PdHf2O6 (C2/c)
functional: r2SCAN
formation energy: -2.61 eV per atom

Ba2CaTe3 (P-3m1), F on Te's site, site 2d at 1/3 2/3 0.86
functional: HSE06
transition level above valence band (+1/0): 2.14 eV
transition level below conduction band (+1/0): 0.04 eV

AlNi2Y (P63/mmc, no. 194), in the ScNi2Al lattice
functional: PBEsol
resistivity from phonons at 300 K (in the basal plane): 14.06 μΩ cm
resistivity from phonons at 300 K (along c): 20.01 μΩ cm
electron-phonon coupling constant λ: 0.317
electrons' mean free path at 300 K: 7.646 nm

AsNi4Y (Cmmm, no. 65)
functional: r2SCAN
nearest neighbours (Ni–As): 2.41 Å
nearest neighbours (Y–Ni): 2.77 Å

Cr3Mn13O32 (C2/m, no. 12)
functional: r²SCAN+U
electrons per atom (filled shells, Mn 3d): 4.8
band centre from the valence band top (filled shells, Mn 3d): -4.16 eV
electrons per atom (filled shells, Cr 3d): 3.9
band centre from the valence band top (filled shells, Cr 3d): -2.96 eV
electrons per atom (filled shells, O 2p): 4.8
band centre from the valence band top (filled shells, O 2p): -3.14 eV

AgHfPt2 (I4/mmm, no. 139)
functional: PBEsol
phonon-limited resistivity at 300 K: 8.0 μΩ cm

Cu2GeHgSe3Te (Cm, no. 8)
functional: r²SCAN+rVV10
rms displacement at 298 K (Ge, a): 0.103 Å
rms displacement at 298 K (Ge, b): 0.106 Å
rms displacement at 298 K (Ge, c): 0.102 Å
rms displacement at 298 K (Te, a): 0.108 Å
rms displacement at 298 K (Te, b): 0.118 Å
rms displacement at 298 K (Te, c): 0.119 Å

CsK2TeCl (Cmcm)
functional: r²SCAN+rVV10
field gradient Vzz (Cs): -4.03 ×10²¹ V/m²
field gradient's asymmetry (Cs): 0.59
quadrupole coupling size (Cs): 0.334 MHz
highest NQR line (Cs): 0.069 MHz
field gradient Vzz (K): -1.56 ×10²¹ V/m²
field gradient's asymmetry (K): 0.21